Calculated properties

compound & space group & system & functional & remark & result \\
\hline
vanadium(IV) oxide & Pbca, No. 61 & for T = 300 K & r²SCAN+U & These force constants put the top of the spectrum at 813 cm⁻¹, where frozen waves give 856, so the fit is doubtful & 3rd-order/2nd-order force ratio in percent for thermal displacements with classical statistics 14; four-phonon percentage of the total scattering rate of heat-carrying phonons 3; percentage contribution of tunneling to thermal conductivity 5 \\
Bi$_{3}$AsSe$_{3}$ & P2$_{1}$/m, No. 11 & - & r²SCAN+rVV10 shifted to the HSE06 gap & - & calculated absorption onset relative to the band gap 0.14 eV; direct absorption edge (α = 10 μm⁻¹) 1.10 eV; coefficient of direct absorption for 589 nm light 99 per μm; photovoltaic efficiency limit of a 0.5 μm film from direct optical transitions 20.7 % \\
Zr$_{2}$TaAu & Pmmm, No. 47 & - & r2SCAN meta-GGA & - & atomic volume 20.1 Å^3/atom \\
B2 YAg & - & - & r2SCAN meta-GGA & - & density of states at the Fermi energy 0.56 per eV per atom \\
CaMg$_{3}$GeN$_{4}$ & Cm, No. 8 & La replacing Ca, in equilibrium with the host's decomposition products & r²SCAN with HSE06 band edges & - & formation energy (charge +1, Fermi level at VBM) -1.28 eV; formation energy (charge 0, Fermi level at VBM) 1.02 eV; formation energy (charge -1, Fermi level at VBM) 3.48 eV \\
MnOF & Imma, No. 74 & - & r²SCAN+U & - & n-type DOS effective mass 3.8 m0; effective density of states in the conduction band at room temperature 1.9e+20 cm^-3; energy offset of the next same-spin conduction band 0.13 eV; hole effective mass m$_{h}$* 3.3 m0; hole DOS mass m$_{dh}$ 16 m0; VB effective density of states at room temperature 1.6e+21 cm^-3 \\
magnesium silicon diphosphide & Pna2$_{1}$, No. 33 & native P interstitial & r²SCAN with HSE06 band edges & further charges may be stable & no. of unpaired e⁻ (charge +3) 0.00; no. of unpaired e⁻ (charge +2) 1; no. of unpaired e⁻ (charge +1) 0.00; no. of unpaired e⁻ (charge 0) 1; no. of unpaired e⁻ (charge -1) 0.00 \\
OsRhPtNi & Pmmm, No. 47 & biaxial ε$_{∥}$ = +1.2%, (010) plane & MVS & - & calculated E$_{gap}$ 0.00 eV \\
MgBeSi$_{2}$P$_{4}$ & I$\bar{4}$, No. 82 & for T = 300 K & r2SCAN meta-GGA & - & κ$_{lat}$ (a axis) 36 W m⁻¹ K⁻¹; lattice thermal conductivity along the b axis 36 W m⁻¹ K⁻¹; c-axis lattice thermal conductivity 37 W m⁻¹ K⁻¹ \\
MnRuO$_{4}$ & I4$_{1}$md, No. 109 & for T = 600 K & r²SCAN+U & - & cutoff frequency for 50% of the phonon heat transport in 100 nm grains 130 cm^-1; cutoff frequency for 90% of the phonon heat transport in 100 nm grains 268 cm^-1 \\
BiAl2Se4 & No. 126 & T/K = 300 & r²SCAN+rVV10 & - & v$_{median}$ of heat carriers along the axis of smallest κ 1.2 km/s; median relaxation time of heat-carrying phonons along the lowest-κ direction 54 ps \\
LiSb3O8 & C2/m & - & DFT-LDA & - & electron effective mass m* 0.29 m0 \\
Bi3CrSe6 & P21/m & - & HSE06 hybrid DFT & - & calculated E$_{g}$ (direct) 1.07 eV \\
Ta5Mn4Ir & P4/mmm & -1.2% uniaxial strain along [110] & DFT (PBEsol) & - & calculated E$_{gap}$ 0.00 eV \\
NpOS & P4/nmm & - & HSE06 hybrid DFT & - & calculated E$_{g}$ (direct) 0.43 eV \\
In$_{2}$AlP$_{2}$Sb & P$\bar{3}$m1, No. 164 & - & TASK & - & electronic DOS in a window of about ±0.2 eV centered on the Fermi energy 0.316 states/eV per atom \\
AgMgGaSe$_{3}$ & Cm, No. 8 & Mg monovacancy & r²SCAN+rVV10 with HSE06 band edges & further charges may be stable & E(2−/1−) - E$_{VBM}$ 0.63 eV; E$_{CBM}$ - E(2−/1−) 0.66 eV \\
Cs$_{2}$KZrOH$_{5}$ & I4mm, No. 107 & under uniaxial strain of -1% in the [100] direction & r2SCAN meta-GGA & - & atomic volume 20.6 Å^3/atom \\
NbMo$_{2}$Ru$_{3}$ & P$\bar{6}$m2, No. 187 & - & DFT (PBEsol) & - & unit cell dimension a 2.762 angstrom; lattice constant c 13.30 angstrom; ρ$_{calc}$ 11.11 g/cc; average distance from each atom to its closest neighbor 2.686 angstrom; avg. distance from Ru to its 12 NNs 2.747 angstrom \\
Nb$_{6}$PdGa & Pm$\bar{3}$, No. 200 & (111) face & r2SCAN meta-GGA & - & N$_{2}$ adsorption energy ΔE$_{ads}$ in the molecular state from r2SCAN -2.31 eV \\
Li$_{3}$SrFeN$_{3}$ & R$\bar{3}$, No. 148 & - & r2SCAN meta-GGA & - & net magnetization 0.38 μB per atom \\
Rb4AgZn3F12 & Im-3m & - & r2SCAN meta-GGA & - & interband contribution to ε$_{2}$ at 0.5 eV 0.00; interband contribution to ε$_{2}$ at 0.75 eV 0.00; interband contribution to ε$_{2}$ at 1 eV 0.00; interband contribution to ε$_{2}$ at 1.25 eV 1.0; interband contribution to ε$_{2}$ at 1.5 eV 1.1; interband contribution to ε$_{2}$ at 2 eV 0.61 \\
ZnGe2As3 & Cc & - & HSE06 hybrid DFT & - & calculated E$_{gap}$ 0.00 eV \\
CsNa2CeI6 & R3, #146 & - & r²SCAN+U shifted to the HSE06 gap & - & direct absorption edge (α = 1 μm⁻¹) 4.65 eV; calculated absorption onset relative to the band gap 0.46 eV; direct absorption edge (α = 10 μm⁻¹) 5.56 eV; coefficient of direct absorption for 589 nm light 0.00 per μm; photovoltaic efficiency limit of a 0.5 μm film from direct optical transitions 0.0 % \\